Simulation summary

orthorhombic SrB2Se6 [Cmce] by r2SCAN+rVV10 => formation energy -0.63 eV per atom
rhombohedral NiTeF2 [R-3m] by r2SCAN+U+rVV10 => mean Bader charge (Ni) 1.48 e, mean Bader charge (Te) 0.02 e, mean Bader charge (F) -0.75 e
monoclinic Ga2O3(100) with a CaCrO4(101) overlayer by r2SCAN+rVV10 with HSE06 band edges => valence offset (film less substrate) 0.17 eV, conduction offset (film less substrate) -0.44 eV
monoclinic RbH2PO3 [P2_1/c], nitrogen at the oxygen position (NO), 4e site (0.33, 0.13, 0.76) by HSE06 (remark: further charges may be stable) => transition level above valence band (+3/+1) 0.74 eV, transition level below conduction band (+3/+1) 7.36 eV, transition level above valence band (+1/-1) 3.59 eV, transition level below conduction band (+1/-1) 4.51 eV
alpha-SnS [Pnma], In on Sn's site by r2SCAN+rVV10 with HSE06 band edges => zero phonon line (electron capture at charge 0) 0.86 eV, relaxation energy (electron capture at charge 0) 0.34 eV, mean phonon energy (electron capture at charge 0) 24 meV, lower bound on the Huang Rhys factor (electron capture at charge 0) 14.2, classical barrier to nonradiative capture (electron capture at charge 0) 0.19 eV, emission peak if radiative (electron capture at charge 0) 0.51 eV
monoclinic Ga4SnTe7 [Pc] by r2SCAN+rVV10 => distance to the next valence band 0.00 eV
MgCo [P4/mmm] by HSE06 => lowest optical phonon at the zone centre (negative if imaginary) 222.5 cm⁻¹
tetragonal Fr5PdO2Se [P4/mmm] by r2SCAN+rVV10 => site moments (Pd) 0.40 μB, site moments (O) 0.26 μB
cubic HfRuRhGa [F-43m], under biaxial strain of +4.5% in the (001) plane by PET-OMat-S (machine-learned potential) (remark: without LO-TO splitting) => highest zone-center phonon frequency 205 cm⁻¹
monoclinic MgAgInTe3 [Cm], at the lattice parameters of MgAgGaTe3 by GGA-PBEsol => lowest optical phonon at the zone centre (negative if imaginary) 14.54 cm⁻¹
rhombohedral In2Ga5Bi7 [R3m] by MACE-MPA-0 (machine-learned potential) => elastic constant C44 10.66 GPa, Poisson's ratio (Hill average) 0.346, longitudinal speed of sound in a polycrystal 2.785 km/s, transverse speed of sound in a polycrystal 1.352 km/s, elastic Debye temperature 139.2 K
Ni2Mn3V(PO4)6 [P1] by HSE06 => computed band gap 2.19 eV
hexagonal SrCaAu4 [P6/mmm] by r²SCAN => elastic constant (C11) 121 GPa, elastic constant (C12) 99.1 GPa, elastic constant (C13) 35.7 GPa, elastic constant (C33) 63.6 GPa, elastic constant (C44) 20.0 GPa
triclinic C13H14FIN2 [P-1] by HSE06 => computed band gap 4.16 eV
cubic Al4Sb3As [P-43m] by HSE06 => computed least direct gap 1.57 eV
defect chalcopyrite HgAl2Se4 [I-4], Se on Hg's site by r2SCAN with HSE06 band edges => transition level above valence band (+2/+1) 0.32 eV, transition level below conduction band (+2/+1) 2.09 eV, transition level above valence band (+1/0) 0.83 eV, transition level below conduction band (+1/0) 1.58 eV, transition level above valence band (0/-2) 1.87 eV, transition level below conduction band (0/-2) 0.54 eV